Al₄P₂AsSb (space group I-4, tetragonal) by PBEsol → lowest optical phonon frequency at Γ (imaginary shown as negative) 90.23 1/cm, isotropically averaged linear thermal expansion coefficient (TEC) at 300 K 3.064 ppm/°C, thermodynamic Grüneisen parameter γth at 300 K 0.432, CP(T = 300 K) 173.12 J/(mol K), entropy at 298.15 K 206.88 J/(mol K)
intermetallic YSc₄Mg₂ (space group Cmmm, orthorhombic) by r2SCAN → energy above the ground-state hull 102 meV per atom, cohesive energy 3.32 eV per atom, electronic density of states at the Fermi level N(EF) 0.84 per eV per atom, bare Sommerfeld coefficient 13.93 mJ/(mol K²), crystallographic density Dx 2.93 g/cm^3
Cs2Rh2NiS4 (space group Fmmm) by PBEsol+DMFT → electronic specific heat coefficient 21.888 mJ/(mol K²)
ScTiN2 (space group R-3m) by PBEsol+DMFT → electronic specific heat coefficient 3.332 mJ/(mol K²)
Sr2Pd4InSi3 (space group P-4m2) by r2SCAN → energy above the ground-state hull 47 meV per atom, cohesive energy 4.35 eV per atom, electronic density of states at the Fermi level N(EF) 0.51 per eV per atom, bare Sommerfeld coefficient 11.9 mJ/(mol K²), crystallographic density Dx 6.79 g/cm^3
intermetallic Ti₃Zn₂ (space group I4/mmm, tetragonal) by r2SCAN → energy above the ground-state hull 3 meV per atom, cohesive energy 3.61 eV per atom, electronic density of states at the Fermi level N(EF) 0.77 per eV per atom, bare Sommerfeld coefficient 9.00 mJ/(mol K²), crystallographic density Dx 5.78 g/cm^3
magnesium ruthenium oxide MgRuO₄ (space group Pnc2, orthorhombic) by r2SCAN → energy above the ground-state hull 76 meV per atom, cohesive energy 4.80 eV per atom, electronic density of states at the Fermi level N(EF) 0.28 per eV per atom, bare Sommerfeld coefficient 3.90 mJ/(mol K²), crystallographic density Dx 4.97 g/cm^3
intermetallic Sc₄FeZn (space group C2/c, monoclinic) by r2SCAN → energy above the ground-state hull 96 meV per atom, cohesive energy 3.80 eV per atom, electronic density of states at the Fermi level N(EF) 0.70 per eV per atom, bare Sommerfeld coefficient 9.96 mJ/(mol K²), crystallographic density Dx 4.05 g/cm^3
ethylene glycol (C₂H₆O₂) by r²SCAN+rVV10 → vibrational entropy S_vib at T = 50 K 11 J/(mol K), vibrational entropy S_vib at T = 100 K 32 J/(mol K), vibrational entropy S_vib at T = 200 K 68 J/(mol K), vibrational entropy S_vib at T = 298 K 96 J/(mol K), vibrational entropy S_vib at T = 600 K 174 J/(mol K), vibrational entropy S_vib at T = 1000 K 257 J/(mol K)
Ag₂CdSiSe₂S₂ (space group Fmm2, orthorhombic) by r2SCAN → heat capacity at constant volume (50 K) 76.8 J/(mol K), heat capacity at constant volume (100 K) 126.4 J/(mol K), heat capacity at constant volume (200 K) 168.8 J/(mol K), heat capacity at constant volume (298 K) 183.2 J/(mol K), heat capacity at constant volume (600 K) 195.2 J/(mol K), heat capacity at constant volume (1000 K) 197.6 J/(mol K)
Sr2Cu3 (space group Cmcm) by r2SCAN → energy above the ground-state hull 41 meV per atom, cohesive energy 3.08 eV per atom, electronic density of states at the Fermi level N(EF) 0.47 per eV per atom, bare Sommerfeld coefficient 5.55 mJ/(mol K²), crystallographic density Dx 4.92 g/cm^3
lithium hafnium tin sulfide LiHfSnS₄ (space group Imma, orthorhombic) by r2SCAN → energy above the ground-state hull 37 meV per atom, cohesive energy 4.56 eV per atom, electronic density of states at the Fermi level N(EF) 0.25 per eV per atom, bare Sommerfeld coefficient 4.13 mJ/(mol K²), crystallographic density Dx 4.61 g/cm^3, formation energy per atom including spin-orbit coupling -1.271 eV per atom
LaBCO (Ba2LaCu3O7) (space group Pmmm, orthorhombic) by r2SCAN → energy above the ground-state hull 5 meV per atom, cohesive energy 5.07 eV per atom, electronic density of states at the Fermi level N(EF) 0.23 per eV per atom, bare Sommerfeld coefficient 7.0 mJ/(mol K²), crystallographic density Dx 6.64 g/cm^3
GaB2NP2 (space group P3m1) by PET-OMAD-S (machine-learned potential) → lowest optical phonon frequency at Γ (imaginary shown as negative) 135.4 1/cm, isotropically averaged linear thermal expansion coefficient (TEC) at 300 K 3.990 ppm/°C, basal-plane linear expansion coefficient α⊥ at 300 K 4.026 ppm/°C, linear expansion coefficient α∥c at 300 K 3.918 ppm/°C, thermodynamic Grüneisen parameter γth at 300 K 0.834, CP(T = 300 K) 96.96 J/(mol K)
Co5Pd (space group P-3m1), at 10 GPa by PBEsol+DMFT → electronic specific heat coefficient 83.22 mJ/(mol K²)
MgLaAgP2 (space group P3m1) by PET-OMAD-S (machine-learned potential) → entropy at 298.15 K 164.50 J/(mol K)
CrTeSe₄ (space group C2/m, monoclinic) by r²SCAN+rVV10 → heat capacity at constant volume (50 K) 49.8 J/(mol K), heat capacity at constant volume (100 K) 102.6 J/(mol K), heat capacity at constant volume (200 K) 134.4 J/(mol K), heat capacity at constant volume (298 K) 142.2 J/(mol K), heat capacity at constant volume (600 K) 147.6 J/(mol K), heat capacity at constant volume (1000 K) 148.8 J/(mol K)
niobium molybdenum oxide Nb₂MoO₆ (space group P-31m, trigonal), P-31m chemical order, 33% hetero-pairs by PBEsol+DMFT → electronic specific heat coefficient 8.028 mJ/(mol K²)
intermetallic Hf₂MnRh (space group P4/mmm, tetragonal) by r2SCAN → energy above the ground-state hull 59 meV per atom, cohesive energy 5.84 eV per atom, electronic density of states at the Fermi level N(EF) 0.31 per eV per atom, bare Sommerfeld coefficient 2.96 mJ/(mol K²), crystallographic density Dx 13.06 g/cm^3, formation energy per atom including spin-orbit coupling -0.499 eV per atom
barium disulfide (BaS2) (space group C2/c, monoclinic), element: Ba by r²SCAN, harmonic, at constant volume → molar heat capacity at constant volume at 298 K (harmonic, r²SCAN) 69.6 J/(mol K)
Mn(N₂H₄)(SO₄) (space group Pccn, orthorhombic) by r2SCAN → vibrational entropy S_vib at T = 50 K 14 J/(mol K), vibrational entropy S_vib at T = 100 K 49 J/(mol K), vibrational entropy S_vib at T = 200 K 116 J/(mol K), vibrational entropy S_vib at T = 298 K 170 J/(mol K), vibrational entropy S_vib at T = 600 K 298 J/(mol K), vibrational entropy S_vib at T = 1000 K 415 J/(mol K)
CuAgB₂S₄ (space group I-4, tetragonal) by r2SCAN → isotropically averaged linear thermal expansion coefficient (TEC) at 300 K 8.833 ppm/°C, thermodynamic Grüneisen parameter γth at 300 K 1.319, CP(T = 300 K) 161.28 J/(mol K), entropy at 298.15 K 186.56 J/(mol K)
intermetallic HfTiMnRh (space group P4mm, tetragonal) by PBEsol+DMFT → electronic specific heat coefficient 2.320 mJ/(mol K²)
Au₅Sn with 8/20 of the Au sublattice occupied by Pd and 2/4 of the Sn sublattice by In by r2SCAN → relative formation volume -6.23 %, ΔHf -0.253 eV/atom, energy relative to competing phases 0.036 eV/atom
intermetallic Zr₂Fe₂In (space group Cmmm, orthorhombic), double counting: fixed, bands: r2scan, kelvin: 600 by r²SCAN+DMFT at 600 K with a fixed double counting → percentage of magnetic-ion-derived states at the poorer edge of the DMFT gap Eg, reported as 0 if Eg is zero or set by a wide band 0.00 %, electronic heat capacity coefficient by DMFT 16.5 mJ/(mol K²)
rubidium manganese phosphide RbMnP (space group P4/nmm, tetragonal) by r²SCAN+rVV10 → vibrational entropy S_vib at T = 50 K 12.6 J/(mol K), vibrational entropy S_vib at T = 100 K 37.5 J/(mol K), vibrational entropy S_vib at T = 200 K 77.7 J/(mol K), vibrational entropy S_vib at T = 298 K 104.7 J/(mol K), vibrational entropy S_vib at T = 600 K 155.4 J/(mol K), vibrational entropy S_vib at T = 1000 K 193.2 J/(mol K)
BaCaNiSbO₆ (space group F-43m, cubic) by PBEsol+DMFT → electronic specific heat coefficient 10.00 mJ/(mol K²)
yttrium vanadium iridium germanide Y₂VIr₄Ge₃ (space group P-4m2, tetragonal) by r2SCAN → energy above the ground-state hull 56 meV per atom, cohesive energy 6.14 eV per atom, electronic density of states at the Fermi level N(EF) 0.54 per eV per atom, bare Sommerfeld coefficient 12.7 mJ/(mol K²), crystallographic density Dx 11.45 g/cm^3, formation energy per atom including spin-orbit coupling -0.821 eV per atom
platinum indium antimonide Pt₆InSb (space group P4/mmm, tetragonal) by r2SCAN → energy above the ground-state hull 34 meV per atom, cohesive energy 5.21 eV per atom, electronic density of states at the Fermi level N(EF) 0.35 per eV per atom, bare Sommerfeld coefficient 6.56 mJ/(mol K²), crystallographic density Dx 17.85 g/cm^3, formation energy per atom including spin-orbit coupling -0.290 eV per atom
amorphous Sb34Ge31Te35 by r²SCAN+rVV10 (remark: a learned potential made the glass) → phonon contribution to the entropy at 300 K 5.50 k_B per atom, zero-point energy 21.0 meV per atom
Mg4Co (space group Ibam) by PBEsol+DMFT → electronic specific heat coefficient 28.335 mJ/(mol K²)
intermetallic Pd₁₂GaBi₃ (space group P4/mmm, tetragonal) by r2SCAN → energy above the ground-state hull 16 meV per atom, cohesive energy 3.97 eV per atom, electronic density of states at the Fermi level N(EF) 0.48 per eV per atom, bare Sommerfeld coefficient 18.1 mJ/(mol K²), crystallographic density Dx 12.35 g/cm^3, formation energy per atom including spin-orbit coupling -0.251 eV per atom